DFT results

[MACE-MPA-0 (machine-learned potential)] Fe3Co2Pt in Cmmm (remark: doubtful: it relaxed to a cell whose proportions differ from the given one's by over 8%): volume of the conventional unit cell = 151.5 Å³, number of formula units Z = 2, volume per atom = 12.62 Å³
[DFT (r2SCAN)] rhombohedral Al4Zr3O12 (aluminum zirconium oxide) in R-3, No. 148: volume of the conventional unit cell (hexagonal axes) = 598.1 Å³, number of atoms in the cell = 57
[PET-OMAD-S (machine-learned potential)] tetragonal intermetallic AuAg2In in P4/mmm, No. 123: volume of the conventional unit cell (Z = 1) = 71.21 Å³
[SevenNet-l3i5 (machine-learned potential)] orthorhombic LiAlSn2O6 (lithium aluminum tin oxide) in Pmm2, No. 25: volume of the conventional unit cell = 125.9 Å³, number of atoms in the cell = 10, volume per atom = 12.59 Å³
[DFT (PBEsol)] rhombohedral KRb2Ag3Sb2 (potassium rubidium silver antimonide) in R-3m, No. 166: volume of the conventional unit cell (hexagonal axes, 24 atoms) = 766.3 Å³
[DFT (r2SCAN)] hexagonal intermetallic Sc2Fe3Ir in P63/mmc, No. 194: volume of the conventional unit cell = 182.3 Å³, number of atoms in the cell = 12
[r2SCAN+rVV10] tetragonal TlCu2Te2 (thallium copper telluride) in I4/mmm, No. 139: volume of the conventional unit cell (Z = 2) = 242.6 Å³
[hybrid DFT (HSE06)] tetragonal AgPN2 in I-42d, No. 122: volume of the conventional unit cell = 176.0 Å³, number of formula units Z = 4
[MACE-MPA-0 (machine-learned potential)] orthorhombic ordered Ta0.5Nb0.5Mo4 in Cmmm, No. 65: volume of the conventional unit cell (20 atoms) = 322.8 Å³, volume per atom = 16.14 Å³
[DFT (r2SCAN)] orthorhombic intermetallic CoMoIrRh in Pmmm, No. 47: volume of the conventional unit cell (Z = 1) = 53.34 Å³
[PET-OMAD-S (machine-learned potential)] cubic BaMgGe (barium magnesium germanide) in F-43m, No. 216: volume of the conventional unit cell = 379.9 Å³, number of formula units Z = 4, volume per atom = 31.66 Å³
[DFT (r2SCAN)] monoclinic ScAl3O6 (scandium aluminum oxide) in P21/c, No. 14: volume of the conventional unit cell = 421.6 Å³, number of formula units Z = 4